We ran r2SCAN on a Zr3Cu4Si2(30-31) slab in P-62m, #189 and found that its surface energy γ is 2.12 J/m^2.
We ran r2SCAN+rVV10 on a Sb2TeSe2(01-15) slab in R-3m, #166 (Se-terminated, with Sb2Te beneath) and found that its surface energy γ is 0.30 J/m^2.
We ran PBEsol on a CoPd6AuSe4S4(001) slab in P-4, #81 and found that its surface energy γ is 0.70 J/m^2.
When a germanium disulfide(011) slab in I212121, #24 is calculated with r2SCAN+rVV10, the surface energy γ is 0.29 J/m^2.
We ran r2SCAN on a RbPt4Ga4(310) slab in I4/m, #87 and found that its surface energy γ is 0.58 J/m^2.
When a NaCaSb(101) slab in P4/nmm, #129 is calculated with r2SCAN, the surface energy γ is 0.54 J/m^2.
We ran r2SCAN on the (001) surface of YMg2Pd5 in I4/mmm and found that its surface energy γ is 1.54 J/m^2.
We ran r2SCAN on a Mg5CdS6(131) slab in C2/m, #12 (Mg5CdS6-terminated, with Mg5CdS6 beneath) and found that its surface energy γ is 0.47 J/m^2.
When a Ta2Mo2C3(31-1) slab in C2/m, #12 (Mo-terminated, with Ta2C3 beneath) is calculated with r2SCAN, the surface energy γ is 1.87 J/m^2.
We ran mBEEF on a CaRuB(100) slab in P4/nmm, #129 (9.9 Å thick) (remark: doubtful: it includes the strain energy of another functional's geometry) and found that its surface energy γ is 1.35 J/m^2.
We ran r2SCAN on a Co2PtGe4As2(100) slab in P21/c, #14 and found that its surface energy γ is 1.07 J/m^2.
We ran r2SCAN on a Cu6CdO8(111) slab in Fm-3m, #225 and found that its surface energy γ is 0.67 J/m^2.
We ran r2SCAN on an ordered Mg0.75Zn0.25S(210) slab in P-43m, #215 and found that its surface energy γ is 0.87 J/m^2.
We ran r2SCAN on an ordered Cd0.2Zn0.8O(310) slab in Cmc21, #36 and found that its surface energy γ is 1.08 J/m^2.
We ran r2SCAN+rVV10 on a La2Te(103) slab in I4/mmm, #139 (terminated by half a plane of La, with Te beneath) and found that its surface energy γ is 0.99 J/m^2.
When a RbTbS2(0001) slab in R-3m, #166 (terminated by half a plane of Rb, with S beneath) is calculated with r2SCAN+rVV10, the surface energy γ is 0.65 J/m^2.
We ran r2SCAN on an Y8Sc7GaO24(201) slab in P-1, #2 and found that its surface energy γ is 1.32 J/m^2.
We ran r2SCAN on an arsenopyrite-type RuSbTe(100) slab and found that its surface energy γ is 0.93 J/m^2.
We ran r2SCAN on a TiAuAl2(101) slab in P4/mmm, #123 and found that its surface energy γ is 1.77 J/m^2.
We ran r2SCAN on a Sc8Hf3TaN12(13-3) slab in C2/m, #12 and found that its surface energy γ is 1.53 J/m^2.
We ran r2SCAN on a LaMnCuGe2(116) slab in I-4m2, #119 and found that its surface energy γ is 1.09 J/m^2.
We ran r2SCAN+rVV10 on the (001) surface of Pb2IClF2 in P4mm and found that its surface energy γ is 0.22 J/m^2.
When an AgSnF5(110) slab in C2/c, #15 (Ag-terminated, with F beneath) is calculated with r2SCAN, the surface energy γ is 0.22 J/m^2.
We ran r2SCAN on a KTaN2(101) slab in I-42d, #122 (remark: may be polar) and found that its surface energy γ is 1.56 J/m^2.
When a pyrochlore Y2Pt2O7(211) slab is calculated with r2SCAN (remark: may be polar), the surface energy γ is 2.17 J/m^2.
When the (110) surface of CdAl4O7 in C2/c (ending in O over Al) is calculated with r2SCAN, the surface energy γ is 1.57 J/m^2.
We ran r2SCAN on a HfZrRu2Te2(101) slab in P-4m2, #115 (remark: may be polar) and found that its surface energy γ is 1.59 J/m^2.
We ran r2SCAN on a dicalcium manganate(110) slab in I4/mmm, #139 and found that its surface energy γ is 1.20 J/m^2.
When the (011) surface of CdZn2F6 in Pnma is calculated with r2SCAN, the surface energy γ is 0.64 J/m^2.
We ran r2SCAN on an Au4O5Te(211) slab in I-4m2, #119 and found that its surface energy γ is 0.39 J/m^2.
We ran r2SCAN on a Na3La(O2)3(111) slab in P213, #198 (remark: may be polar) and found that its surface energy γ is 0.70 J/m^2.
When a Ni9O10(2-21) slab in P-1, #2 is calculated with r2SCAN, the surface energy γ is 1.11 J/m^2.